AMSET without the carriers' screening of phonons (r2SCAN's bands fitted to HSE06's, with spin-orbit coupling) run on Ag2SiTe4Zn (No. 82), temperature: 600, bands: hse06, carriers: holes, doping: 19 finished: hole mobility at 600 K (AMSET) = 50 cm2/V·s, AMSET hole mobility along the second-best axis at 600 K = 46 cm2/V·s, ratio of POP to total scattering rate for holes in the pristine crystal at T = 600 K = 91 %, intrinsic hole–polar-phonon scattering rate at 600 K = 62.1 per ps, hole drift mobility μ computed using AMSET at a carrier density of 10¹⁹ cm⁻³ and 600 K = 37 cm2/V·s, p-type conductivity at p = 10¹⁹ cm⁻³ and 600 K (AMSET) = 59 S/cm